Calculations on rhombohedral TlYSn2S4 in R-3m with r²SCAN yield a theoretical band gap of 0.2 eV.
With r²SCAN, we obtain for LiTi2O4 in Imm2 (element: Li) an average Li intercalation voltage of 1.53 V.
With r²SCAN, we obtain for orthorhombic barium plutonate an energy released on CO2 uptake of 2.41 eV per molecule and a first-step gravimetric CO2 capacity of 10.2 %.
Calculations on 20-nm-thick Cd-doped Ga17In19N36 with HSE06 multiphonon and radiative capture coefficients in Shockley-Read-Hall statistics yield a log10 of the nonradiative SRH lifetime of -4.58 s.